Calculated properties

We ran r2SCAN meta-GGA on InB2NSb2 in Cm and found that its mean distance from the B site to its first shell of neighbours is 1.541 Å.